First-principles data

Q: What does r2SCAN give for Ba2NiRh3Sn4 [P-4m2]?
A: The Ba 5d partial density of states at the Fermi level per eV per Ba atom is 0.54, the Ni 3d partial density of states at the Fermi level per eV per Ni atom is 0.87, the Rh 4d partial density of states at the Fermi level per eV per Rh atom is 0.78, the Sn 5s partial density of states at the Fermi level per eV per Sn atom is 0.062 and the Sn 5p partial density of states at the Fermi level per eV per Sn atom is 0.58.

Q: What does r2SCAN give for NiSnGe [F-43m]?
A: The Ni 3d partial density of states at the Fermi level per eV per Ni atom is 0.41, the Sn 5s partial density of states at the Fermi level per eV per Sn atom is 0.11, the Sn 5p partial density of states at the Fermi level per eV per Sn atom is 0.19, the Ge 4s partial density of states at the Fermi level per eV per Ge atom is 0.086 and the Ge 4p partial density of states at the Fermi level per eV per Ge atom is 0.22.

Q: What does r2SCAN give for La2ScAg [Imm2]?
A: The La 5d partial density of states at the Fermi level per eV per La atom is 1.25, the La 4f partial density of states at the Fermi level per eV per La atom is 0.14, the Sc 3d partial density of states at the Fermi level per eV per Sc atom is 1.34 and the Ag 4d partial density of states at the Fermi level per eV per Ag atom is 0.092.

Q: What does r2SCAN give for TiPd6Al [P4/mmm]?
A: The Ti 3d partial density of states at the Fermi level per eV per Ti atom is 0.36, the Pd 4d partial density of states at the Fermi level per eV per Pd atom is 0.38 and the Al 3p partial density of states at the Fermi level per eV per Al atom is 0.098.

Q: What does r2SCAN give for TiV3 [Fm-3m]?
A: The Ti 3d partial density of states at the Fermi level per eV per Ti atom is 1.12 and the V 3d partial density of states at the Fermi level per eV per V atom is 1.02.

Task: estimate the r2SCAN result for HfZrTiNi2Pd2As4 [Pm].
Answer: Hf 5d partial density of states at the Fermi level per eV per Hf atom 0.14, Zr 4d partial density of states at the Fermi level per eV per Zr atom 0.15, Ti 3d partial density of states at the Fermi level per eV per Ti atom 0.32, Ni 3d partial density of states at the Fermi level per eV per Ni atom 0.15, Pd 4d partial density of states at the Fermi level per eV per Pd atom 0.055 and As 4s partial density of states at the Fermi level per eV per As atom 0.004

Q: What does r2SCAN give for Sr2MgAu3In4 [P-4m2]?
A: The Sr 4d partial density of states at the Fermi level per eV per Sr atom is 0.50, the Au 5d partial density of states at the Fermi level per eV per Au atom is 0.093, the In 5s partial density of states at the Fermi level per eV per In atom is 0.050 and the In 5p partial density of states at the Fermi level per eV per In atom is 0.70.

Q: What does r2SCAN give for ScTi3Sb2 [I4mm]?
A: The Sc 3d partial density of states at the Fermi level per eV per Sc atom is 0.50, the Ti 3d partial density of states at the Fermi level per eV per Ti atom is 0.89, the Sb 5s partial density of states at the Fermi level per eV per Sb atom is 0.003 and the Sb 5p partial density of states at the Fermi level per eV per Sb atom is 0.057.

Task: estimate the r2SCAN result for VCr3Al2 [P4mm].
Answer: V 3d partial density of states at the Fermi level per eV per V atom 0.99, Cr 3d partial density of states at the Fermi level per eV per Cr atom 0.45 and Al 3p partial density of states at the Fermi level per eV per Al atom 0.12

Q: What does r2SCAN give for YRh2Cu3 [P6/mmm]?
A: The Y 4d partial density of states at the Fermi level per eV per Y atom is 0.57, the Rh 4d partial density of states at the Fermi level per eV per Rh atom is 1.48 and the Cu 3d partial density of states at the Fermi level per eV per Cu atom is 0.23.

Task: estimate the r2SCAN result for VRu [Pmma].
Answer: V 3d partial density of states at the Fermi level per eV per V atom 0.52 and Ru 4d partial density of states at the Fermi level per eV per Ru atom 0.24

Task: estimate the r2SCAN result for Ta2MoMn [Pmma].
Answer: Ta 5d partial density of states at the Fermi level per eV per Ta atom 0.25, Mo 4d partial density of states at the Fermi level per eV per Mo atom 0.81 and Mn 3d partial density of states at the Fermi level per eV per Mn atom 0.80